DFT results

Al₁₂Hf₃Nb [Im3̄m] was studied in SevenNet-0 (machine-learned potential), where its unit-cell volume equals 536.9 Å³ and its number of atoms in the cell equals 32.
Within PBEsol+D3(BJ), PSbSiZn [Cc] is found to have a volume of the conventional unit cell of 351.2 Å³, a number of atoms in the cell of 16 and a volume per atom of 21.95 Å³.
As₂Co₂Cs [I4/mmm] was studied in r2SCAN, where its volume of the conventional unit cell (10 atoms) equals 214.7 Å³.
Within PBEsol, Ag2GaAlS4 [C2] is found to have a conventional cell volume of 333.0 Å³ and a number of formula units Z of 2.